Crystal, Symmetry, System, observed, Method, Remark, Result
Cd2SeS, "Pna2_1, no. 33", -, -, HSE, -, theoretical minimum direct band gap 1.84 eV; D_calc 5.13 g/cm3; decomposition energy ΔE_d (compound minus competing phases) 3 meV atom⁻¹
La3Al3Ge2, Cmcm, -, -, r²SCAN, -, number of 4s electrons per germanium atom in filled states 1.2; centroid of the occupied Ge 4s PDOS (E_F = 0) -9.05 eV; number of 4p electrons per germanium atom in filled states 2.9; centroid of the occupied Ge 4p PDOS (E_F = 0) -2.84 eV
CaInGe, "P6_3/mmc, no. 194", "point defect Ta_Ca (next to 6 Ge), 1 in 12", -, GGA-PBEsol, -, electronic DOS in a window of about ±0.4 eV centered on the Fermi energy 0.321 states/eV per atom
Ga(NH3)2Cl3, "C2/m, no. 12", -, -, r²SCAN+SOC, -, SOC-induced valence-band spin splitting 0.00 meV; spin-splitting parameter α of the valence band 0.00 eV Å; SOC-induced conduction-band spin splitting 0.00 meV; k-linear conduction-band spin-splitting coefficient 0.00 eV Å
SrSnSeS, "Pmm2, no. 25", conduction-band electrons, -, HSE06+SOC, -, thermoelectric power (TEP) at 300 K with doping of 1e+18 per cubic centimetre -318 μV/K; thermoelectric power (TEP) at 300 K with doping of 1e+19 per cubic centimetre -137 μV/K; thermoelectric power (TEP) at 300 K with doping of 1e+20 per cubic centimetre -45 μV/K
Tl3VS4 (thallium vanadium sulfide), "I-43m, no. 217", -, density = 6.24 g/cm³ (cubic), r²SCAN+rVV10, -, energy above the ground-state hull 0.0 meV atom⁻¹; cohesive energy 3.76 eV per atom; D_calc 6.23 g/cm3; formation energy E_f calculated with spin–orbit coupling (SOC) -0.667 eV per atom
CuSO4, Pnma, "(010) surface, ending in half a plane of O over half a plane of SO2, half a plane of O and Cu, from the bulk band edges", -, HSE, -, E_vac − E_VBM 10.75 eV
BaSc(PO4)2, P-3m1, -, -, r²SCAN, has imaginary modes; without LO-TO splitting, ω_max(Γ) 1042 1/cm
TaSnSe2, "P-6m2, no. 187", -0.75% uniaxial strain along [1-100], -, rev-vdW-DF2, -, V/N 24.0 Å³/atom
Co2OF3, "Cmcm, no. 63", -, -, r²SCAN+U, -, "hole effective mass along [001] 5.3 mₑ; hole effective mass along the b axis 16 mₑ; m*_h,a 19 mₑ"
MgC2S2O6F6 (Mg(OTf)2), "R-3, no. 148", -, -, r²SCAN+rVV10, -, energy above the ground-state hull 144 meV atom⁻¹; cohesive energy 4.50 eV per atom; D_calc 2.50 g/cm3
CsKZn2As2, "P-3m1, no. 164", "(11-20) surface, 8.4 Å film", -, GGA-PBEsol, -, surface formation energy 0.43 J m⁻²